Computed values

Crystal & Space group & Case & Functional & Result \\
\hline
CrMo3 & Fm-3m & at 5 GPa & vdW-DF2 & density of states within about 0.2 eV of the Fermi energy 0.634 states/eV per atom; Hill-averaged shear modulus GH 105.6 GPa; Young's modulus (Voigt–Reuss–Hill average) 276.7 GPa; single-crystal elastic constant C11 424.3 GPa; single-crystal elastic constant C12 152.3 GPa; single-crystal elastic constant C44 89.08 GPa \\
titanium niobium carbide TiNbC2 & P4/mmm & - & rev-vdW-DF2 & density of states within about 0.2 eV of the Fermi energy 0.330 states/eV per atom; Fermi velocity averaged over the Fermi surface 6.254 10⁵ m/s \\